First-principles data

DFT (PBEsol) gives tetragonal Al$_5$As$_4$Sb (I-4, no. 82) a softest optical mode frequency at q = 0 (negative if unstable) of 94.80 cm^-1, a direction-averaged optical dielectric constant of 10.15, a Tr(κ$_L$)/3 at 300 K of 36.40 W m⁻¹ K⁻¹, a lattice contribution to the thermal conductivity normal to the c axis at 300 K of 36.30 W m⁻¹ K⁻¹, a lattice thermal conductivity in the c direction at 300 K of 36.62 W m⁻¹ K⁻¹ and a direction-averaged lattice contribution to the thermal conductivity at 300 K with every element isotopically pure of 36.73 W m⁻¹ K⁻¹.
DFT (LDA) predicts that monoclinic CaGeBr$_4$ (C2/m, no. 12) has a softest optical mode frequency at q = 0 (negative if unstable) of 42.79 cm^-1.
DFT (PBEsol) predicts that orthorhombic HgCaBaSb$_2$ (Cmc2$_1$, no. 36) has a softest optical mode frequency at q = 0 (negative if unstable) of 36.66 cm^-1.
DFT (LDA) predicts that Zr3S4Te2 (P-3m1) has a softest optical mode frequency at q = 0 (negative if unstable) of 22.25 cm^-1.
SevenNet-0 (machine-learned potential) predicts that rhombohedral Cu$_3$Ir$_4$ (R3, no. 146) has a softest optical mode frequency at q = 0 (negative if unstable) of 86.02 cm^-1.
DFT (PBEsol) gives Li2PtO3 (C2/m) (+1.5% uniaxial strain along [100]) a softest optical mode frequency at q = 0 (negative if unstable) of 122.8 cm^-1, a direction-averaged optical dielectric constant of 5.492 and a directionally averaged long-wavelength refractive index of 2.343.
hybrid DFT (HSE06) gives hexagonal GaV$_2$C (P6$_3$/mmc, no. 194) (+3.6% axial strain in the [11-20] direction) a softest optical mode frequency at q = 0 (negative if unstable) of 101.0 cm^-1.
PET-MAD-S 1.6 (machine-learned potential) predicts that orthorhombic Au$_3$Ru (Cmmm, no. 65) (cell parameters taken from RuRh$_3$) has a softest optical mode frequency at q = 0 (negative if unstable) of 109.1 cm^-1.
r2SCAN+D3(BJ) gives HfZrS4 (P2/m) (-2% uniaxial strain along [010]) a softest optical mode frequency at q = 0 (negative if unstable) of 21.25 cm^-1.
PET-OMat-S (machine-learned potential) predicts that monoclinic CoTe$_5$ (P2/m, no. 10) (pressurized to 3 GPa) has a softest optical mode frequency at q = 0 (negative if unstable) of -55.95 cm^-1.
hybrid DFT (HSE06) predicts that tetragonal Fe$_2$CrCSn (P4/mmm, no. 123) (-3% axial strain in the [001] direction) (remark: doubtful) has a softest optical mode frequency at q = 0 (negative if unstable) of 140.3 cm^-1.
hybrid DFT (HSE06) gives tetragonal VTi$_2$Si$_2$ (P4/mbm, no. 127) (+0.5% axial strain in the [110] direction) a softest optical mode frequency at q = 0 (negative if unstable) of 143.5 cm^-1.
MACE-MPA-0 (machine-learned potential) predicts that tetragonal Ni$_4$Cr (I4/m, no. 87) has a softest optical mode frequency at q = 0 (negative if unstable) of 168.8 cm^-1.
rev-vdW-DF2 predicts that GaAs (P4/nmm) (remark: doubtful: the pseudopotential, basis or grid may have caused an error) has a softest optical mode frequency at q = 0 (negative if unstable) of -31.15 cm^-1.
DFT (r2SCAN) gives tetragonal Pt$_2$RhSc (P4/mmm, no. 123) (-2% axial strain in the [100] direction) a softest optical mode frequency at q = 0 (negative if unstable) of 117.3 cm^-1.
MACE-MPA-0 (machine-learned potential) gives tetragonal MnHfSc$_2$ (P4/mmm, no. 123) a softest optical mode frequency at q = 0 (negative if unstable) of 78.48 cm^-1.